DFT results

GaBr3 (P21/c)
functional: revTPSS
remark: it relaxed far from the starting structure
unit cell volume (16 atoms): 852.5 Å³
volume per atom: 53.28 Å³

monoclinic Na$_2$HgSnS$_4$ (Pc, monoclinic)
functional: PBE
unit cell volume: 451.5 Å³
number of formula units Z: 2

tetragonal NbCo$_2$ (I4/mmm, tetragonal)
functional: r²SCAN+D3
unit cell volume (Z = 2): 79.56 Å³
volume per atom: 13.26 Å³

cubic Sc$_2$AgSn (Fm-3m, cubic)
functional: PBEsol
unit cell volume (Z = 4): 327.8 Å³

tetragonal Sr$_2$VSbO$_6$ (P4/mmm, tetragonal)
functional: PBE
unit cell volume (Z = 1): 129.0 Å³

orthorhombic Cs$_2$LiTaO$_4$ (Fddd, orthorhombic)
functional: r²SCANh
unit cell volume (64 atoms): 1381 Å³
volume per atom: 21.58 Å³

hexagonal ScLiO$_2$ (P6$_3$/mmc, hexagonal)
functional: PBEsol
unit cell volume (Z = 2): 99.20 Å³

trigonal Ga$_2$Al$_4$O$_9$ (P-3c1, trigonal)
functional: HSE06
unit cell volume (30 atoms): 265.5 Å³

cubic lead manganite
functional: r²SCAN
unit cell volume: 56.05 Å³
number of formula units Z: 1
volume per atom: 11.21 Å³

orthorhombic Co$_2$NbSi$_2$ (Fmmm, orthorhombic)
functional: BLYP
unit cell volume (Z = 4): 267.9 Å³
volume per atom: 13.40 Å³

HfSnGeSiO8 (P-1)
functional: PBEsol
unit cell volume: 127.3 Å³
number of formula units Z: 1

calcite calcium carbonate
functional: LAK
unit cell volume (hexagonal axes, Z = 6): 368.0 Å³
volume per atom: 12.27 Å³

hexagonal HfVN$_2$ (P-6m2, hexagonal)
functional: rSCAN
unit cell volume (4 atoms): 40.12 Å³

orthorhombic UFeSi (Pnma, orthorhombic)
functional: r²SCAN
unit cell volume: 198.5 Å³
number of formula units Z: 4
volume per atom: 16.54 Å³

tetragonal bismuthyl fluoride (I-4, tetragonal)
functional: r²SCAN
unit cell volume (Z = 8): 455.5 Å³
volume per atom: 18.98 Å³

orthorhombic PbSi$_3$CGe$_3$ (Amm2, orthorhombic)
functional: r²SCAN
unit cell volume: 308.7 Å³
number of atoms in the cell: 16